Calculated properties

Crystal  Space group  Method  Result
B8CuO16Tb2  #14  r2SCAN+U  electrons per atom (filled shells, O 2p) 4.9; band centre from the valence band top (filled shells, O 2p) -3.52 eV
C22H18N4O2  #2  r2SCAN+rVV10  electrons per atom (filled shells, N 2p) 3.3; band centre from the valence band top (filled shells, N 2p) -4.41 eV
CoCrMnO4  #91  r2SCAN+U  electrons per atom (filled shells, O 2p) 5.1; band centre from the valence band top (filled shells, O 2p) -4.59 eV
AlSi2Y2  #127  r²SCAN  electrons per atom (filled shells, Y 4d) 2.3; band centre from the Fermi level (filled shells, Y 4d) -2.69 eV; electrons per atom (filled shells, Al 3p) 2.1; band centre from the Fermi level (filled shells, Al 3p) -3.61 eV; electrons per atom (filled shells, Si 3p) 3.0; band centre from the Fermi level (filled shells, Si 3p) -3.40 eV
Ca2AgAu4Zn3  P-4m2  r²SCAN  electrons per atom (filled shells, Ag 4d) 9.9; band centre from the Fermi level (filled shells, Ag 4d) -4.77 eV; electrons per atom (filled shells, Au 5d) 9.8; band centre from the Fermi level (filled shells, Au 5d) -4.81 eV; electrons per atom (filled shells, Zn 3d) 10; band centre from the Fermi level (filled shells, Zn 3d) -7.54 eV
Cd3La2Sn3  #47  r²SCAN  electrons per atom (filled shells, Sn 5s) 1.5; band centre from the Fermi level (filled shells, Sn 5s) -7.09 eV; electrons per atom (filled shells, Sn 5p) 2.8; band centre from the Fermi level (filled shells, Sn 5p) -2.29 eV
AlZr4  #87  r²SCAN  electrons per atom (filled shells, Zr 4d) 3.1; band centre from the Fermi level (filled shells, Zr 4d) -1.47 eV; electrons per atom (filled shells, Al 3p) 2.4; band centre from the Fermi level (filled shells, Al 3p) -2.26 eV
Rb2PdF6  P63mc  r²SCAN  electrons per atom (filled shells, Rb 4p) 6.0; band centre from the valence band top (filled shells, Rb 4p) -7.32 eV; electrons per atom (filled shells, Pd 4d) 7.6; band centre from the valence band top (filled shells, Pd 4d) -3.13 eV; electrons per atom (filled shells, F 2p) 5.6; band centre from the valence band top (filled shells, F 2p) -2.28 eV
Cu2Cr3TaS8  Pm  r²SCAN  electrons per atom (filled shells, Cu 3d) 9.7; band centre from the Fermi level (filled shells, Cu 3d) -2.27 eV; electrons per atom (filled shells, Cr 3d) 4.8; band centre from the Fermi level (filled shells, Cr 3d) -2.65 eV; electrons per atom (filled shells, Ta 5d) 3.6; electrons per atom (filled shells, S 3p) 4.6
C2LuNaO6  #15  r²SCAN  electrons per atom (filled shells, Lu 5d) 1.2; band centre from the valence band top (filled shells, Lu 5d) -4.20 eV; electrons per atom (filled shells, Lu 4f) 14; band centre from the valence band top (filled shells, Lu 4f) -2.06 eV; electrons per atom (filled shells, C 2p) 1.4; band centre from the valence band top (filled shells, C 2p) -5.96 eV
Ca3In4Y  #123  r²SCAN  electrons per atom (filled shells, Y 4d) 2.1; band centre from the Fermi level (filled shells, Y 4d) -1.98 eV; electrons per atom (filled shells, In 5s) 1.5; band centre from the Fermi level (filled shells, In 5s) -5.44 eV; electrons per atom (filled shells, In 5p) 2.6; band centre from the Fermi level (filled shells, In 5p) -1.73 eV
Ag2CrTe4  #74  r2SCAN+rVV10  electrons per atom (filled shells, Ag 4d) 9.8; band centre from the Fermi level (filled shells, Ag 4d) -4.79 eV; electrons per atom (filled shells, Cr 3d) 4.9; band centre from the Fermi level (filled shells, Cr 3d) -2.21 eV; electrons per atom (filled shells, Te 5s) 1.8; band centre from the Fermi level (filled shells, Te 5s) -11.32 eV
perovskite cerium scandate  -  r2SCAN+U  electrons per atom (filled shells, O 2p) 4.9; band centre from the valence band top (filled shells, O 2p) -4.13 eV
TiCu5In2  P4/mmm  r²SCAN  electrons per atom (filled shells, In 5p) 3.0; band centre from the Fermi level (filled shells, In 5p) -3.45 eV
cubic lead hafnate  -  r²SCAN  electrons per atom (filled shells, Pb 6s) 1.9; band centre from the valence band top (filled shells, Pb 6s) -5.95 eV; electrons per atom (filled shells, Pb 6p) 0.8; band centre from the valence band top (filled shells, Pb 6p) -2.78 eV; electrons per atom (filled shells, Hf 5d) 1.7; band centre from the valence band top (filled shells, Hf 5d) -3.12 eV
RhSc4Zn3  #123  r²SCAN  electrons per atom (filled shells, Sc 3d) 2.0; band centre from the Fermi level (filled shells, Sc 3d) -1.83 eV; electrons per atom (filled shells, Rh 4d) 8.5; band centre from the Fermi level (filled shells, Rh 4d) -2.90 eV; electrons per atom (filled shells, Zn 3d) 9.9; band centre from the Fermi level (filled shells, Zn 3d) -7.25 eV
MnPt6Rh5  #71  r²SCAN  electrons per atom (filled shells, Mn 3d) 5.5; band centre from the Fermi level (filled shells, Mn 3d) -2.90 eV; electrons per atom (filled shells, Rh 4d) 8.2; band centre from the Fermi level (filled shells, Rh 4d) -2.77 eV; electrons per atom (filled shells, Pt 5d) 8.9; band centre from the Fermi level (filled shells, Pt 5d) -3.81 eV
CaRh3SiSn  #187  r²SCAN  electrons per atom (filled shells, Rh 4d) 8.5; band centre from the Fermi level (filled shells, Rh 4d) -2.49 eV; electrons per atom (filled shells, Sn 5s) 1.4; band centre from the Fermi level (filled shells, Sn 5s) -8.20 eV; electrons per atom (filled shells, Sn 5p) 2.7; band centre from the Fermi level (filled shells, Sn 5p) -3.56 eV
Br4Cs2GeHg2  #139  r2SCAN+rVV10  electrons per atom (filled shells, Cs 5p) 6.0; band centre from the valence band top (filled shells, Cs 5p) -8.35 eV; electrons per atom (filled shells, Hg 5d) 10; band centre from the valence band top (filled shells, Hg 5d) -6.41 eV; electrons per atom (filled shells, Ge 4s) 1.9; band centre from the valence band top (filled shells, Ge 4s) -7.31 eV
CrLiMo2O8  #2  r2SCAN+U  electrons per atom (filled shells, Cr 3d) 4.0; band centre from the valence band top (filled shells, Cr 3d) -2.22 eV; electrons per atom (filled shells, Mo 4d) 3.4; band centre from the valence band top (filled shells, Mo 4d) -4.64 eV; electrons per atom (filled shells, O 2p) 4.8; band centre from the valence band top (filled shells, O 2p) -3.12 eV
CaB8O11(OH)4  P21  r²SCAN  electrons per atom (filled shells, H 1s) 0.4; band centre from the valence band top (filled shells, H 1s) -6.66 eV; electrons per atom (filled shells, B 2p) 1.1; band centre from the valence band top (filled shells, B 2p) -5.10 eV; electrons per atom (filled shells, O 2p) 4.9; band centre from the valence band top (filled shells, O 2p) -3.26 eV
CaBiTiO5  P21/c  r²SCAN  electrons per atom (filled shells, O 2p) 5.0; band centre from the Fermi level (filled shells, O 2p) -2.85 eV
LaPd4S2  P42/mnm  r²SCAN  electrons per atom (filled shells, S 3p) 4.4; band centre from the Fermi level (filled shells, S 3p) -5.13 eV
CeNi2Al5  Immm  r²SCAN  electrons per atom (filled shells, Ce 5d) 2.3; band centre from the Fermi level (filled shells, Ce 5d) -2.46 eV; electrons per atom (filled shells, Ce 4f) 1.1; band centre from the Fermi level (filled shells, Ce 4f) -0.48 eV; electrons per atom (filled shells, Ni 3d) 8.9; band centre from the Fermi level (filled shells, Ni 3d) -2.50 eV